Simulation summary

Formula, Space group, Method, Lowest optical phonon frequency at Γ (imaginary shown as negative) [1/cm], Isotropically averaged linear thermal expansion coefficient (TEC) at 300 K [ppm/K], Mode-averaged Grüneisen parameter at T = 300 K, C_p(300 K) [J/(mol K)], Third-law entropy at 298.15 K [J/(mol K)]
PdAg, Pmmn, PET-OMAD-S (machine-learned potential), 82.28, 16.21, 2.837, 50.06, 75.38
PdCuSc2, Fm-3m, PET-OMAD-S (machine-learned potential), 83.79, 13.75, 1.837, 97.40, 150.32